{"formula": "In2CuAuNi2", "sg": "P-6m2, No. 187", "xc": "r²SCAN", "unit cell volume (Z = 1) [Å³]": 93.44}
{"formula": "Sn9Cu6Rh14", "sg": "C2/m, No. 12", "xc": "r²SCAN", "conventional cell volume [Å³]": 893.2, "number of formula units Z": 2}
{"formula": "BaTe3 (barium tritelluride)", "sg": "P-421m, No. 113", "xc": "MACE-MPA-0 (machine-learned potential)", "unit cell volume (8 atoms) [Å³]": 294.0, "volume per atom [Å³]": 36.75}
{"formula": "NaHTeO4", "sg": "P21/c, No. 14", "xc": "MACE-MPA-0+D3(BJ) (machine-learned potential)", "volume of the conventional unit cell (Z = 4) [Å³]": 386.0, "volume per atom [Å³]": 13.79}
{"formula": "In5As2Sb3", "sg": "Imm2, No. 44", "xc": "GGA-PBEsol", "unit-cell volume [Å³]": 638.4, "number of formula units Z": 2}
{"formula": "LiRbTe", "sg": "P4/nmm, No. 129", "xc": "PBEsol+D3(BJ)", "cell volume V [Å³]": 176.6, "number of atoms in the cell": 6, "volume per atom [Å³]": 29.44}
{"formula": "SnCa2S3", "sg": "Immm, No. 71", "xc": "r²SCAN", "cell volume (Z = 2) [Å³]": 285.9}
{"formula": "Pd6TiHf", "sg": "P63/mmc, No. 194", "xc": "MS2", "cell volume V [Å³]": 240.5, "number of atoms in the cell": 16}
{"formula": "RuCoCaGe2", "sg": "C2, No. 5", "xc": "r²SCAN", "unit cell volume (Z = 6) [Å³]": 512.4}
{"formula": "MgNi2O4", "sg": "Fd-3m", "xc": "SevenNet-0 (machine-learned potential)", "unit cell volume [Å³]": 578.1, "number of formula units Z": 8}
{"formula": "AlB2 (aluminum diboride)", "sg": "P6/mmm, No. 191", "xc": "vdW-DF3-opt2", "cell volume V (Z = 1) [Å³]": 25.64, "volume per atom [Å³]": 8.547}
{"formula": "VWMo2Si8", "sg": "P4/mmm", "xc": "PET-OMat-S (machine-learned potential)", "unit cell volume [Å³]": 161.0, "number of formula units Z": 1}
{"formula": "NiPtSi", "sg": "P4/nmm, No. 129", "xc": "optB86b-vdW", "unit cell volume [Å³]": 76.85, "number of formula units Z": 2, "volume per atom [Å³]": 12.81}
{"formula": "PbHg2Mg2Ge3As8", "sg": "C2, No. 5", "xc": "GGA-PBEsol", "cell volume V (Z = 2) [Å³]": 831.5}
{"formula": "Ir5V4Mg", "sg": "P4/mmm, No. 123", "xc": "r²SCAN", "unit-cell volume [Å³]": 140.4, "number of formula units Z": 1}
{"formula": "Be2GeON2", "sg": "Cmc21, No. 36", "xc": "r²SCAN", "unit cell volume (Z = 20) [Å³]": 1022}
{"formula": "AlFeBi2O6", "sg": "R3, No. 146", "xc": "GGA-PBEsol", "remark": "not the ground state", "unit cell volume (hexagonal axes) [Å³]": 351.8, "number of atoms in the cell": 30, "volume per atom [Å³]": 11.73}
{"formula": "ThOHF", "sg": "R-3m, No. 166", "xc": "DFT-LDA", "cell volume (hexagonal axes, 24 atoms) [Å³]": 295.2}
{"formula": "ZrTiPb2O6", "sg": "Amm2, No. 38", "xc": "GGA-PBEsol", "unit cell volume [Å³]": 268.5, "number of formula units Z": 2}
{"formula": "C3H4N2OS", "sg": "P21/c, No. 14", "xc": "r2SCAN+rVV10", "volume of the conventional unit cell (44 atoms) [Å³]": 444.4, "volume per atom [Å³]": 10.10}
{"formula": "Rh8Ni", "sg": "I4/mmm, No. 139", "xc": "r²SCAN", "unit cell volume (Z = 2) [Å³]": 241.6}
{"formula": "ZnSiO3", "sg": "R3c", "xc": "rigid-ion Morse (force field)", "volume of the unit cell (hexagonal axes) [Å³]": 265.6, "number of formula units Z": 6}
{"formula": "Ga10NiLa2", "sg": "I4/mmm, No. 139", "xc": "r²SCAN", "cell volume V [Å³]": 490.9, "number of formula units Z": 2, "volume per atom [Å³]": 18.88}
{"formula": "RuMgO4Cl", "sg": "C2/m, No. 12", "xc": "SevenNet-l3i5 (machine-learned potential)", "cell volume (28 atoms) [Å³]": 531.7}
{"formula": "Ag3Pt", "sg": "Pm-3m, No. 221", "xc": "EAM (force field)", "cell volume [Å³]": 63.72, "number of formula units Z": 1, "volume per atom [Å³]": 15.93}
{"formula": "RuNi2Se6", "sg": "Pbca, No. 61", "xc": "r²SCAN", "cell volume (Z = 4) [Å³]": 651.6}
{"formula": "Pt5MgP", "sg": "P4/mmm, No. 123", "xc": "HSE", "conventional cell volume (7 atoms) [Å³]": 105.5}
{"formula": "TlGaSe2 (thallium gallium diselenide)", "sg": "I4/mcm, No. 140", "xc": "revTPSS", "unit cell volume [Å³]": 413.5, "number of formula units Z": 4}
{"formula": "BiScCd", "sg": "P4/nmm, No. 129", "xc": "GGA-PBEsol", "unit cell volume [Å³]": 151.6, "number of formula units Z": 2}
{"formula": "K2N2Cl", "sg": "C2/m, No. 12", "xc": "vdW-DF3-opt2", "conventional cell volume (Z = 2) [Å³]": 227.0, "volume per atom [Å³]": 22.70}
{"formula": "KIO4 (potassium periodate)", "sg": "I41/amd, No. 141", "xc": "r²SCAN", "cell volume [Å³]": 475.7, "number of formula units Z": 4, "volume per atom [Å³]": 19.82}
{"formula": "Mo2TaSi4", "sg": "Amm2, No. 38", "xc": "GGA-PBEsol", "unit cell volume [Å³]": 392.3, "number of atoms in the cell": 28}